Simulation summary

* CdMnSe₂ (P3m1): r2SCAN+rVV10 shifted to the HSE06 gap n(0) 2.42, ε_inf 5.85, RI at 589 nm 2.63, optical birefringence (λ → ∞) 0.043, Δn at 589 nm 0.050, optical absorption edge at 1 μm⁻¹ (direct transitions only) 2.37 eV
* BiAlCl6 (P21/c): r2SCAN+rVV10 shifted to the HSE06 gap n(0) 1.85, ε_inf 3.44, RI at 589 nm 1.90, optical birefringence (λ → ∞) 0.042, Δn at 589 nm 0.050, Abbe number 26
* C₂₂H₄₀N₂O₄ (P1̄): r2SCAN+rVV10 shifted to the HSE06 gap n(0) 1.59, ε_inf 2.54, RI at 589 nm 1.61, optical birefringence (λ → ∞) 0.132, Δn at 589 nm 0.142, Abbe number 52
* La₃GdO₄Cl₄ (Pmm2): r2SCAN shifted to the HSE06 gap n(0) 1.96, ε_inf 3.86, RI at 589 nm 2.00, optical birefringence (λ → ∞) 0.032, Δn at 589 nm 0.034, Abbe number 45
* MnGa₂I₄Br₄ (C2/m): r2SCAN+U+rVV10 shifted to the HSE06 gap n(0) 1.99, ε_inf 3.96, RI at 589 nm 2.06, optical birefringence (λ → ∞) 0.164, Δn at 589 nm 0.199, Abbe number 19
* LaScGeO₅ (C2/c): r2SCAN shifted to the HSE06 gap n(0) 1.90, ε_inf 3.61, RI at 589 nm 1.93, optical birefringence (λ → ∞) 0.088, Δn at 589 nm 0.093, Abbe number 44
* HgZr₂Br₄ (C2/m): r2SCAN+rVV10 shifted to the HSE06 gap n(0) 2.89, ε_inf 8.34, RI at 589 nm 2.98, optical birefringence (λ → ∞) 1.392, Δn at 589 nm 1.187, optical absorption edge at 1 μm⁻¹ (direct transitions only) 1.18 eV
* InGaSnO5 (P2/m): r2SCAN shifted to the HSE06 gap n(0) 1.87, ε_inf 3.51, RI at 589 nm 1.91, optical birefringence (λ → ∞) 0.059, Δn at 589 nm 0.057, Abbe number 30
* Li₂TlMnCl₆ (P1̄): r2SCAN+U+rVV10 shifted to the HSE06 gap n(0) 1.97, ε_inf 3.88, RI at 589 nm 2.10, optical birefringence (λ → ∞) 0.288, Δn at 589 nm 0.697, optical absorption edge at 1 μm⁻¹ (direct transitions only) 1.29 eV
* arsenic(III) oxide (P4₂/n): r2SCAN+rVV10 shifted to the HSE06 gap n(0) 1.88, ε_inf 3.54, RI at 589 nm 1.93, optical birefringence (λ → ∞) 0.129, Δn at 589 nm 0.145, Abbe number 28 [lab value: As2O3 (claudetite, P21/c): size of the birefringence = 0.14 (greatest minus least index); As2O3 (phase not stated): refractive index = 1.755 (single crystal, at 589 nm)]
* SrAgZnF6 (C2/c): r2SCAN shifted to the HSE06 gap n(0) 1.54, ε_inf 2.36, RI at 589 nm 1.56, optical birefringence (λ → ∞) 0.138, Δn at 589 nm 0.169, Abbe number 22
* KHC₅O₄S₂ (P2₁/c): r2SCAN+rVV10 shifted to the HSE06 gap n(0) 1.89, ε_inf 3.59, RI at 589 nm 1.95, optical birefringence (λ → ∞) 0.376, Δn at 589 nm 0.352, optical absorption edge at 1 μm⁻¹ (direct transitions only) 1.65 eV
* NpSnBr₆ (C2/m): r2SCAN+rVV10 shifted to the HSE06 gap n(0) 2.17, ε_inf 4.72, RI at 589 nm 2.47, optical birefringence (λ → ∞) 0.256, Δn at 589 nm 0.721, optical absorption edge at 1 μm⁻¹ (direct transitions only) 1.93 eV